CaNi3ZnAl [P-6m2] by DFT (LDA) → cell volume V (Z = 1) 83.88 Å³
Rh₄GaGe₃ [R3] by DFT-PBEsol → cell volume V (hexagonal axes) 337.7 Å³, number of atoms in the cell 24, volume per atom 14.07 Å³